DFT results

Task: estimate the r2SCAN result for Ca2NbWN5 (Cmc21) (at 300 kelvin).
Answer: median phonon group velocity (heat-carrying modes, κ_max direction) 2.3 km s⁻¹ and median heat-carrier lifetime in the most thermally conductive direction 4.7 ps

Task: estimate the r²SCAN+rVV10 result for Sc2Se3 (R-3m) (at 300 kelvin).
Answer: median phonon group velocity (heat-carrying modes, κ_max direction) 1.9 km s⁻¹ and median heat-carrier lifetime in the most thermally conductive direction 12 ps

Q: What does r2SCAN give for Ag2O3 (Fdd2) (at 600 kelvin)?
A: The median phonon group velocity (heat-carrying modes, κ_max direction) is 2.0 km s⁻¹ and the median heat-carrier lifetime in the most thermally conductive direction is 12 ps.

Q: What does r²SCAN+rVV10 give for ZrSe2S (P21/m) (at 300 K)?
A: The median phonon group velocity (heat-carrying modes, κ_max direction) is 2.1 km s⁻¹ and the median heat-carrier lifetime in the most thermally conductive direction is 5.6 ps.

Task: estimate the r2SCAN result for LaOSe (Cmce) (at 300 kelvin).
Answer: median speed of the phonons responsible for heat conduction along the hardest heat-flow direction 1.9 km s⁻¹ and median lifetime of heat-carrying phonons along the direction of lowest thermal conductivity 15 ps

Q: What does r2SCAN give for diaspore (AlO(OH)) (Pnma) (at 300 K)?
A: The median speed of the phonons responsible for heat conduction along the hardest heat-flow direction is 3.8 km s⁻¹ and the median lifetime of heat-carrying phonons along the direction of lowest thermal conductivity is 5.8 ps.

Q: What does r²SCAN+U give for NiAu2F8 (P21/c) (at 300 kelvin)?
A: The median speed of the phonons responsible for heat conduction along the hardest heat-flow direction is 0.93 km s⁻¹ and the median lifetime of heat-carrying phonons along the direction of lowest thermal conductivity is 9.5 ps.

Q: What does r²SCAN+U give for Ba2Fe3O8 (P-1) (at 600 kelvin)?
A: The median phonon group velocity (heat-carrying modes, κ_max direction) is 2.1 km s⁻¹ and the median heat-carrier lifetime in the most thermally conductive direction is 3.6 ps.

Q: What does r2SCAN give for Ga4TiO8 (C2/m) (at 300 kelvin)?
A: The median speed of the phonons responsible for heat conduction along the hardest heat-flow direction is 2.2 km s⁻¹ and the median lifetime of heat-carrying phonons along the direction of lowest thermal conductivity is 8.0 ps.